According to GGA-PBEsol, Ga3Ni2Mg2 (space group C2/m) has an energy of formation of -0.38 eV/atom.
At the r²SCAN level, BiIr2Ti2Sb (space group Pm) shows an energy of formation of -0.75 eV/atom.
At the GGA-PBEsol level, La2LuZr3Ga4 (space group C222) shows an energy of formation of -0.43 eV/atom.
According to SCAN, HgCdBeS3 (space group P3m1) (remark: doubtful: it includes the strain energy of another functional's geometry) has an energy of formation of -0.64 eV/atom.
According to rVV10, Rh3Ru3Ta2 (space group Pm) has an energy of formation of -0.38 eV/atom.
At the PBE+U level, CrNaSi2O6 (space group C2/c) shows an energy of formation of -2.79 eV/atom.
According to r²SCAN, Au5Mn (space group Cmmm) has an energy of formation of -0.15 eV/atom.
According to HSE, Cu3POSe3 (space group Cm) has an energy of formation of -0.48 eV/atom.
At the r²SCAN level, ThCr2Si2-type Co2NdP2 shows an energy of formation of -0.99 eV/atom.
According to r2SCAN+rVV10, CaCdSnCl6 (space group P-31c) has an energy of formation of -1.78 eV/atom.
At the GGA-PBEsol level, Sn3In2Ni3 (space group R-3m) shows an energy of formation of 0.20 eV/atom.
According to SevenNet-l3i5 (machine-learned potential), Pb4Ni2Pt (space group R-3m) has an energy of formation of -0.02 eV/atom.
According to WC, ZrCdAg2 (space group I-4m2) (remark: doubtful: it includes the strain energy of another functional's geometry) has an energy of formation of -0.08 eV/atom.
According to optB88-vdW, RuBaAs (space group P4/nmm) has an energy of formation of -0.62 eV/atom.
At the r²SCAN level, Ga2TiO5 (space group C2/c) shows an energy of formation of -2.49 eV/atom.
According to r²SCAN, Ir2Fe (space group P-3m1) has an energy of formation of -0.05 eV/atom.
At the GGA-PBEsol level, strontium orthogermanate (Sr2GeO4) (space group P2_1/m) shows an energy of formation of -2.52 eV/atom.
According to r²SCAN, ZnCo (space group C222_1) has an energy of formation of -0.03 eV/atom.
According to GGA-PBEsol, Pb3SrS4 (space group Cmmm) has an energy of formation of -0.97 eV/atom.
At the r²SCAN level, ScYCa (space group C2/m) shows an energy of formation of 0.10 eV/atom.
At the GGA-PBEsol level, RaIn2H6 (space group R3m) shows an energy of formation of 0.09 eV/atom.
At the r²SCAN level, Zn2AuLa5 (space group I4/mcm) shows an energy of formation of -0.37 eV/atom.
At the vdW-DF3-opt2 level, tetraberyllium boride (Be4B) (space group P4/nmm) shows an energy of formation of -0.03 eV/atom. In the lab, it shows a formation enthalpy of -18.8 kcal/mol, or -0.163 eV/atom (298 K).
According to LDA, a 2D form of ZrHfSSe3 (space group Cm) (1 layer thick) (remark: doubtful: it includes the strain energy of another functional's geometry) has an energy of formation of -1.37 eV/atom.
According to r²SCAN, Al2Ga3N2Sb3 (space group R3m) has an energy of formation of 0.11 eV/atom.
According to SCAN, GaAg2Rh (space group P4/mmm) (remark: doubtful: it includes the strain energy of another functional's geometry) has an energy of formation of -0.14 eV/atom.
At the SG4 level, Zn2Hg4CdBeTe8 (space group Cm) (remark: doubtful: it includes the strain energy of another functional's geometry) shows an energy of formation of -0.18 eV/atom.
According to r2SCAN+rVV10, Ba2InGaN (space group P21/m) has an energy of formation of -0.64 eV/atom.
At the r2SCAN+rVV10 level, RuHg2F6 (space group C2/m) shows an energy of formation of -1.70 eV/atom.
At the MS2 level, Ru2YGeSi (space group I4mm) shows an energy of formation of -0.75 eV/atom.
At the rSCAN level, CdCu2GeSTe3 (space group Cm) (remark: doubtful: it includes the strain energy of another functional's geometry) shows an energy of formation of -0.28 eV/atom.
According to r2SCAN+rVV10, Nb6InTe3Se5 (space group P-6) has an energy of formation of -0.80 eV/atom.